Computed values

Calculations on In4Bi3Sb (space group No. 121) with r²SCAN+rVV10 yield a calculated band gap of 0.00 eV.
With r²SCAN+rVV10, we obtain for a Cu(111) (Fm-3m)/LuPO4(100) (I41/amd) junction a shortest nearest-neighbour distance across the interface of 2.05 angstrom and an interface dipole (ID) of 0.52 eV.
Calculations on scheelite-type BaWO4 with rSCAN (remark: doubtful: it includes the strain energy of another functional's geometry) yield a formation energy per atom of -2.87 eV per atom. Experiment gives it a formation enthalpy of -402 kcal/mol (298 K).
Calculations on C2/c LuNbO4(110) on R-3m Ba3As2O8(01-12) with r²SCAN+rVV10 with HSE06 band edges yield a ΔE_v (LuNbO4 relative to Ba3As2O8) of 0.619 eV and a ΔE_c (LuNbO4 relative to Ba3As2O8) of -0.447 eV.
With r2SCAN, we obtain for the 119Sn nuclear gamma resonance (NGR) spectrum of Mg3CuSn (space group No. 51) a Sn IS vs. CaSnO3 or SnO2 of 2.34 mm/s, a Sn quadrupole splitting of -0.71 mm/s, a zz component of the Sn electric-field-gradient tensor in its principal axis system of 8.41 ×10²¹ V/m² and an asymmetry parameter of the electric field gradient at Sn of 0.30.
Calculations on the Ga2AsP(110)–Ho interface with r2SCAN yield an interfacial energy σ of -2.96 J/m2.
With r2SCAN, we obtain for La2Ni4AgAs3 (space group No. 115) a calculated density of 8.13 g/cm³.
With r2SCAN, we obtain for Ba4AlIr2O10 (space group No. 36) a largest local spin moment inside an integration sphere of 0.27 μB and a ΔE (lowest non-altermagnetic order minus lowest altermagnetic order) of -14 meV per magnetic atom.
With r2SCAN, we obtain for BaV2O6(010) (space group No. 12) (BaV2O6 termination above BaV2O6, from the bulk band edges) a valence band maximum below the vacuum level of 7.03 eV.
With r²SCAN+rVV10, we obtain for Y5AlTe4 (space group I4/m) an ε_2 at 0.5 eV excluding the intraband (Drude) term of 17, an ε_2 at 0.75 eV excluding the intraband (Drude) term of 7.8, an ε_2 at 1 eV excluding the intraband (Drude) term of 8.1, an ε_2 at 1.25 eV excluding the intraband (Drude) term of 11, an ε_2 at 1.5 eV excluding the intraband (Drude) term of 12 and an ε_2 at 2 eV excluding the intraband (Drude) term of 8.5.
Calculations on the SiGe(110)–Ir interface with r²SCAN with HSE06 band edges yield an E_c − E_F at the interface of 0.76 eV and an E_F − E_v at the interface of 0.27 eV.
Calculations on ZnInAlO4(001) (space group No. 63) (half a plane of In termination above O, from the bulk band edges) with r2SCAN yield a valence band maximum below the vacuum level of 5.95 eV.
Calculations on the Ta_Y + Y_Ta antisite pair in weberite-type Y3TaO7 (space group No. 20) (charge: 0) with r2SCAN yield a formation energy of a pair of neighbouring anti-site defects of 1.57 eV.
With r2SCAN, we obtain for LaCo2Al10 (space group No. 63) an electron occupation of the 3p subshell per aluminum atom of 2.1 and an E_F-referenced center of mass of the occupied Al 3p partial DOS of -4.31 eV.
With PBEsol+SOC, we obtain for ZrVP (space group No. 189) a calculated band gap of 0.00 eV.
Calculations on free carriers (electrons) in BaCa2Ti2H14 (space group No. 139) with HSE06 + SOC yield a (S²σ/τ)_max at T = 300 K of 3.7 ×10¹⁰ W/(m K² s), a (S²σ/τ)_max at T = 600 K of 9.4 ×10¹⁰ W/(m K² s) and a (S²σ/τ)_max at T = 900 K of 15 ×10¹⁰ W/(m K² s).
With r2SCAN, we obtain for Ta5Cr4Fe (space group P4/mmm) an electron occupation of the 5d subshell per tantalum atom of 4.0, an E_F-referenced center of mass of the occupied Ta 5d partial DOS of -2.35 eV, an electron occupation of the 3d subshell per chromium atom of 5.2, an E_F-referenced center of mass of the occupied Cr 3d partial DOS of -1.61 eV, an electron occupation of the 3d subshell per iron atom of 6.9 and an E_F-referenced center of mass of the occupied Fe 3d partial DOS of -2.06 eV.
With r²SCAN+rVV10, we obtain for Zr4CTe5 (space group No. 12) a λ at the reflectance dip of 420 nm and a reflectance R(λ_dip) of 35 %.
Calculations on Sr3SnSe4 (space group P4/mmm) with r²SCAN + SOC (remark: The undoped crystal's own electrons and holes change the coefficient by 10 μV/K or more up to 10¹⁸ per cm³ at 900 K, and the second set's often at heavier doping and lower temperature too. Those values hang on the gap, and on giving electrons and holes the same relaxation time. r2SCAN usually makes a gap too narrow. HSE06 gives these bands a gap of 0.96 eV) yield a σ_aa/τ at zero doping and T = 600 K of 0.011 ×10¹⁸ per Ω m s, a σ_aa/τ at zero doping and T = 900 K of 0.19 ×10¹⁸ per Ω m s, an intrinsic electrical conductivity in the c direction divided by the relaxation time at 600 K of 2.8e-05 ×10¹⁸ per Ω m s and an intrinsic electrical conductivity in the c direction divided by the relaxation time at 900 K of 0.00036 ×10¹⁸ per Ω m s.
With HSE06+D3, we obtain for thiourea (CH4N2S) (space group No. 62) a calculated band gap of 4.58 eV.
Calculations on Mg3NiCu2 (space group No. 65) with r2SCAN yield a N_3d(E_F) of Ni in states/(eV·Ni atom) of 0.63 and a N_3d(E_F) of Cu in states/(eV·Cu atom) of 0.061.
With r2SCAN, we obtain for La2Pt4Zn5 (space group No. 69) a real part of the dielectric constant at a wavelength of 633 nm of -4.9 and an imaginary part of the dielectric constant at a wavelength of 633 nm of 14.
Calculations on C3H7NO4 (space group No. 33) with r²SCAN+rVV10 yield a formation energy per atom of -0.45 eV per atom.
With r2SCAN, we obtain for Y3CAs (space group No. 63) an average QTAIM atomic volume of Y of 17.5 Å^3, an average QTAIM atomic volume of C of 21.3 Å^3 and an average QTAIM atomic volume of As of 34.5 Å^3.